Q: What does EAM (force field) give for AlAg (P3m1, #156) (remark: doubtful: it relaxed to a cell whose proportions differ from the given one's by over 8%)?
A: The volume of the unit cell (4 atoms) is 67.46 Å³.

Q: What does MACE-MPA-0 (machine-learned potential) give for InGa2Al3N6 (Cm, #8)?
A: The volume of the unit cell (Z = 2) is 282.0 Å³.

Q: What does DFT-HSE06 give for FeCoNiPt (Pmmm)?
A: The volume of the unit cell is 51.65 Å³ and the number of formula units Z is 1.

Task: estimate the DFT-r2SCAN result for Ti3Mn2Ru (P4/mmm, #123) (remark: doubtful).
Answer: volume of the unit cell 83.98 Å³ and number of atoms in the cell 6

Q: What does DFT (LDA) give for Cs2W3O9(TeO3) (P63, #173)?
A: The volume of the unit cell (Z = 2) is 547.9 Å³ and the volume per atom is 15.22 Å³.

Q: What does r2SCAN+U give for BaLaFeO3 (R-3m, #166)?
A: The volume of the unit cell (hexagonal axes, Z = 6) is 690.8 Å³.

Task: estimate the PBE0 result for KOCN (Ima2, #46).
Answer: volume of the unit cell 265.9 Å³ and number of formula units Z 4

Q: What does HISS give for LaRu2Al2B (P4/mmm, #123)?
A: The volume of the unit cell (6 atoms) is 98.98 Å³.